We ran r2SCAN on the silver copper vanadium selenide AgCu2VSe4 [P-42m] (remark: without LO-TO splitting) and found that its highest-frequency Γ mode without LO–TO splitting is 340 1/cm.

We ran r2SCAN on the cesium radium americium oxide Cs2RaAm2O7 [I4/mmm] and found that its mh* (ab plane) is 3.7 m_e.

When L10 TiAl (under +1.2% shear between [001] and [110]) is calculated with HSE06, the lowest Γ-point phonon frequency excluding acoustic modes (imaginary reported as negative) is 274.9 1/cm.

We ran r2SCAN+rVV10 on C13H10N2O3 [P-1] and found that its me* is 3.30 m_e.

We ran r2SCAN+rVV10 on non-crystalline 46.5ZrO2-37.2HfO2-16.3Al2O3 (mol%) (remark: a learned potential made the glass) and found that its gravimetric density is 6.392 g/cm³, its tensile modulus is 146.974 GPa, its avg. CN of cations is 5.995, its average bond length is 2.058 angstrom and its ΔEf is -3.566 eV atom⁻¹.

We ran r2SCAN with HSE06 band edges on a Ni-on-Ge substitution in Ge2ON2 [Cmc21] (reservoirs: phases into which the host would decompose) and found that its formation energy (charge +2, Fermi level at VBM) is 3.83 eV, its formation energy (charge +1, Fermi level at VBM) is 3.74 eV, its formation energy (charge 0, Fermi level at VBM) is 4.56 eV, its formation energy (charge -1, Fermi level at VBM) is 6.21 eV and its formation energy (charge -2, Fermi level at VBM) is 9.82 eV.

We ran r2SCAN and r2SCAN+rVV10 on RbAs [P212121] and found that its static dielectric constant κ is 10.

We ran r2SCAN with HSE06 band edges on a Ca-on-Pt antisite in calcium platinum oxide Ca2Pt3O8 [R-3m] (remark: further charges may be stable) and found that its no. of unpaired e⁻ (charge -1) is 1 and its no. of unpaired e⁻ (charge -2) is 0.00.

We ran r2SCAN on Ruddlesden–Popper Ba3Sn2O7 and found that its mean force-constant self-term for Ba is 109 N/m, its mean force-constant self-term for Sn is 407 N/m and its mean force-constant self-term for O is 153 N/m.

We ran r2SCAN+rVV10 on the lanthanum bismuth arsenide La4BiAs3 [Pmmm] and found that its absorptance averaged over the solar spectrum in the opaque limit is 64 %, its VLT (10 nm film) is 46 %, its bandwidth of hyperbolic dispersion is 0.00 eV and its mean imaginary dielectric constant ε₂ due to interband transitions at wavelengths of 800 to 2500 nm is 10.

When holes in barium germanide BaGe [Cmcm] is calculated with HSE06 + spin-orbit coupling, the Seebeck coefficient (1e+18 cm⁻³ doping, 600 K) is -11 μV/K, the Seebeck coefficient (1e+19 cm⁻³ doping, 600 K) is -10 μV/K, the Seebeck coefficient (1e+20 cm⁻³ doping, 600 K) is -7 μV/K and the Seebeck coefficient (1e+21 cm⁻³ doping, 600 K) is 14 μV/K.

We ran r2SCAN on wurtzite InP [P63mc] (remark: signs depend on the cell's orientation) and found that its nonlinear optical coefficient d33 is 77.8 pm/V and its nonlinear optical coefficient d31 is -27.0 pm/V.

We ran GW (G0W0 from r2SCAN) on the calcium magnesium tungsten nitride CaMg2WN4 [Pmn21] and found that its computed electronic band gap is 4.7 eV.

We ran r2SCAN on Pd8SbAs2 [C2/m] and found that its avg. Bader charge (Pd) is -0.11 e, its avg. Bader charge (Sb) is 0.52 e and its avg. Bader charge (As) is 0.19 e.

We ran r2SCAN on a neutral C vacancy in Ti2InC MAX phase (μ_C at the C-rich limit) and found that its formation energy without structural relaxation is 3.75 eV and its change in total magnetization is 0.0 μ_B.

When NaCN4H3O [Pmma] is calculated with MS1 (remark: doubtful), the mh* (harmonic average over directions) is 1.828 m_e.